Computed values

- Ir2CoAl [P3m1], (11-20) surface, 8.1 Å film: DFT (PBEsol) magnetic moment per atom 0.32 μB per atom
- monoclinic Cl6CuMn [C2/m]: r2SCAN+U+rVV10 magnetic moment per atom 0.25 μB per atom
- Cu7Ti10S20 [Cm]: r2SCAN+rVV10 magnetic moment per atom 0.00 μB per atom
- triclinic C8H12Cl4N4O2V2 [P-1]: SCAN+rVV10 magnetic moment per atom 0.06 μB per atom
- beta-DyAl3 [R-3m]: r2SCAN meta-GGA (remark: 4f moments left out) magnetic moment per atom 0.00 μB per atom
- orthorhombic Co3GaMn2 [Cmmm]: HISS (remark: doubtful: it relaxed to a cell whose proportions differ from the given one's by over 8%) magnetic moment per atom 2.29 μB per atom
- tetragonal FeTi2W [P4/mmm]: r2SCAN meta-GGA magnetic moment per atom 0.00 μB per atom
- orthorhombic Co6CrFe5 [Immm]: r2SCAN meta-GGA magnetic moment per atom 2.31 μB per atom
- monoclinic NbO4Sb [Pc]: r2SCANh magnetic moment per atom 0.00 μB per atom
- TaFeB [P-62m]: r2SCAN meta-GGA magnetic moment per atom 0.11 μB per atom
- DyTi2InGa3 [Fmm2], +1.8% shear strain between [001] and [010]: DFT (PBEsol) (remark: doubtful: the cells may be in different spin or electronic states, so their differences needn't come from the stated change) magnetic moment per atom 0.66 μB per atom
- tetragonal CuFeNi3Pt [P4mm]: DFT (PBEsol) magnetic moment per atom 0.76 μB per atom
- orthorhombic B3Ge2Mn8 [Pmmn]: r2SCAN meta-GGA magnetic moment per atom 0.00 μB per atom
- cubic Ba7O24Tc8 [Pm-3m]: r2SCAN meta-GGA magnetic moment per atom 0.00 μB per atom
- tetragonal SbTeU2 [P4/mmm]: r2SCAN meta-GGA magnetic moment per atom 0.00 μB per atom
- orthorhombic CeFe2GeN [Cmcm]: r2SCAN meta-GGA magnetic moment per atom 0.17 μB per atom
- tetragonal EuGe2RhRu [I-4m2]: r2SCAN meta-GGA magnetic moment per atom 1.37 μB per atom
- Y2Fe5Ni3B2 [P6mm]: r2SCAN meta-GGA magnetic moment per atom 0.00 μB per atom
- orthorhombic Cr2PdRb2Te4 [Fddd]: r2SCAN+rVV10 magnetic moment per atom 0.00 μB per atom
- orthorhombic Cu2S2SeSn [Cmc21]: r2SCAN+rVV10 magnetic moment per atom 0.00 μB per atom
- orthorhombic GeHgTe [Pnma]: r2SCAN+rVV10 magnetic moment per atom 0.00 μB per atom
- monoclinic Cl6PuTiTl [C2/c]: r2SCAN+U+rVV10 magnetic moment per atom 0.78 μB per atom
- Y2Ga [Pnma]: r2SCAN+rVV10 magnetic moment per atom 0.31 μB per atom
- gamma-glycine (aminoacetic acid): r2SCAN+rVV10 magnetic moment per atom 0.00 μB per atom